Simulation summary

| Crystal | Space group | Functional | Remark | Alloy formation enthalpy from the I-42d parent compounds In2PSb and Ga2PSb [meV atom⁻¹] |
|---|---|---|---|---|
| InGa3P2Sb2 | C2 | PBEsol+D3(BJ) | doubtful: it includes the strain energy of another functional's geometry | 6.872 |